Simulation summary

According to rMS-RPBEl, Zn2Mg3 [Immm] has a volume of the conventional unit cell of 197.7 Å³ and a number of atoms in the cell of 10.

According to r2SCAN, Al3CuCa3Ge2 [P-62m] has a volume of the conventional unit cell (Z = 1) of 182.2 Å³ and a volume per atom of 20.24 Å³.

At the PBEsol level, L10 PtV shows a volume of the conventional unit cell of 27.52 Å³ and a number of formula units Z of 1.

According to PBEsol, Co3Mn [R-3m] has a volume of the conventional unit cell (hexagonal axes, 36 atoms) of 360.4 Å³.

At the r2SCAN level, V4Al6Ca5O24 [I4_122] shows a volume of the conventional unit cell of 1778 Å³ and a number of formula units Z of 4.

At the HSE06 level, Ge [Cmcm] shows a volume of the conventional unit cell (24 atoms) of 594.3 Å³.

According to MACE-MPA-0 (machine-learned potential), TiHf2Se6 [Immm] (remark: doubtful: it relaxed to a cell whose proportions differ from the given one's by over 8%) has a volume of the conventional unit cell of 400.3 Å³ and a number of atoms in the cell of 18.

According to SevenNet-l3i5 (machine-learned potential), AuRbKBr3F [Pm] has a volume of the conventional unit cell of 228.4 Å³ and a number of atoms in the cell of 7.

According to r2SCAN, Al5Ir4Rh [P4/mmm] has a volume of the conventional unit cell (10 atoms) of 133.6 Å³.

At the PET-OMat-S (machine-learned potential) level, Mn2OTe [Pmm2] (remark: doubtful: it relaxed to a cell whose proportions differ from the given one's by over 8%) shows a volume of the conventional unit cell of 84.53 Å³ and a number of atoms in the cell of 4.

According to PBE, fluorite HfH2 [Fm-3m] has a volume of the conventional unit cell (12 atoms) of 105.9 Å³.

At the r2SCAN level, HfO2 [Pbca] shows a volume of the conventional unit cell (24 atoms) of 277.2 Å³.